Simulation summary

intermetallic Sc₄PtGa₃ (#38)
functional: r2SCAN
shear modulus: 49 GPa
Young's modulus E: 124 GPa

BaCa₂MgSi₂O₈ (#147), lithium replacing calcium (Li_Ca), under the most favorable growth conditions for the defect
functional: r2SCAN with HSE06 band edges
remark: further charges may be stable
E_form (EF at midgap): -0.37 eV

C₁₂H₈AgN₂O₄ (#14)
functional: r2SCAN+rVV10
stiffness coefficient c46: -5.6 GPa

Ge3Si (Pmma), -1.5% biaxial strain in the (010) plane
functional: r2SCAN
remark: doubtful
softest optical mode frequency at q = 0 (negative if unstable): 75.24 1/cm

intermetallic Hf₂Co₄Ga₃ (#12)
functional: r2SCAN
Co–Ga nearest-neighbor distance: 2.40 Å
Hf–Co nearest-neighbor distance: 2.56 Å

MnPd₃O₈ (manganese palladium oxide) (#166), T/K = 600
functional: r2SCAN
cubic anharmonic force as a percentage of the harmonic force at classical thermal displacements: 18
four-phonon share of heat-carrying phonon scattering in per cent: 6
percentage of lattice thermal conductivity from wave-like tunnelling: 2

Y₅Si₃ (yttrium silicide) (#193), calcium replacing yttrium (Ca_Y) (15-fold site), doped with 5% calcium
functional: optB88-vdW
density of states N(E) averaged over approximately EF ± 0.4 eV: 0.636 states/eV per atom

MgPdF₆ (0001) [R3̄]/Si (111) [Fd3̄m] interface
functional: r2SCAN+rVV10
interfacial work of separation: 4.52 J/m²
shortest interatomic distance across the interface: 1.58 Å
interface dipole Δ: 3.54 eV

CaCr₂O(PO₄)₂ (#62)
functional: r2SCAN+U
principal component of the electric field gradient at the calcium site: 1.42 ×10²¹ V/m²
EFG asymmetry (Ca): 0.17
size of the Ca NMR quadrupolar coupling CQ: 1.40 MHz
frequency of the uppermost Ca NQR line: 0.299 MHz

Hf₂SnS₄Te₂ (#156)
functional: rev-vdW-DF2
average volume per atom: 25.2 Å3/atom

CuPdSbS₃ (#19), palladium on the antimony site (Pd_Sb)
functional: r2SCAN with HSE06 band edges
remark: further charges may be stable
no. of unpaired e⁻ (charge 0): 1
no. of unpaired e⁻ (charge -1): 0.00

r-boron nitride, biaxially strained by -1% in the (0001) plane
functional: rev-vdW-DF2
strain energy per atom: 6.177 meV per atom
average in-plane stress (tensile positive): -11.32 GPa

TbGa3(BO3)4 (R32)
functional: r2SCAN
remark: 4f levels left out
ΔE_hull: 7 meV per atom
volumetric mass density: 5.22 g/cm^3

AgPdO₂ (silver palladium oxide) (#10), free holes
functional: r2SCAN+SOC
remark: The undoped crystal's own electrons and holes change the coefficient by 10 μV/K or more up to 10¹⁸ per cm³ at 300 K, up to 10²⁰ at 600 K and up to 10²¹ at 900 K, and the second set's often at heavier doping and lower temperature too. Those values, of which some even have their sign reversed, hang on the gap, and on giving electrons and holes the same relaxation time. r2SCAN usually makes a gap too narrow. HSE06 gives these bands a gap of 1.23 eV
highest power factor normalised by the relaxation time at 300 K: 12 ×10¹⁰ W/(m K² s)
highest power factor normalised by the relaxation time at 600 K: 27 ×10¹⁰ W/(m K² s)
highest power factor normalised by the relaxation time at 900 K: 34 ×10¹⁰ W/(m K² s)

intermetallic Ag₂Zn₄Al₃ (#156)
functional: r2SCAN
Ag–Zn nearest-neighbor distance: 2.63 Å
smallest zinc–zinc separation d_min: 2.70 Å
Zn–Al nearest-neighbor distance: 2.75 Å
Ag–Al nearest-neighbor distance: 2.77 Å

intermetallic La₄Y₃Mg (#123)
functional: r2SCAN
number of interstitial electrons per formula unit: 0.06

Tl2Te3 (Cc)
functional: r2SCAN
magnetization M: 0.00 Bohr magnetons per atom

CuV₃Se₆ (copper vanadium selenide) (#2), double counting: fixed, bands: r2scan, kelvin: 600
functional: r2SCAN+DMFT at 600 K with a fixed double counting
proportion of states on the magnetic ions at the poorer edge of the DMFT band gap, defined as 0 if the gap is absent or set by a broad band: 0.00 %

Zr₃In/6H-SiC (0001̄) Schottky contact
functional: r2SCAN
interfacial energy per unit area (γ_int): 0.41 J/m²

Ru₇B₃ (ruthenium boride) (#186)
functional: r2SCAN
phonon cutoff energy: 81 meV

GaN–a-La₀.₅Ta₀.₅O₁.₂₂N₀.₅₂ interface
functional: r2SCAN with hybrid band edges
remark: a learned potential made the glass
valence band offset (VBO, barrier for holes): -0.004 eV

Ba₅Pu₂O₁₂ (barium plutonium oxide) (#2)
functional: r2SCAN shifted to the HSE06 gap
long-wavelength refractive index: 2.03
high-frequency dielectric constant: 4.12
refractive index n (λ = 589 nm): 2.11
optical anisotropy Δn in the long-wavelength limit: 0.039
birefringence Δn at 589 nm: 0.044
Abbe coefficient: 15

NaI (110) [Fm3̄m]/BaBiO₃ (111) [C2/m] interface
functional: r2SCAN+rVV10
interfacial work of separation: 0.56 J/m²
shortest interatomic distance across the interface: 2.23 Å
interface dipole Δ: -0.32 eV

KZnAlF₆ (potassium zinc aluminum fluoride) (#62)
functional: r2SCAN+SOC
spin splitting of the valence band: 0.00 meV
α (VB spin splitting): 0.00 eV Å
spin-splitting energy ΔE (CB): 0.00 meV
spin-splitting parameter α of the conduction band: 0.00 eV Å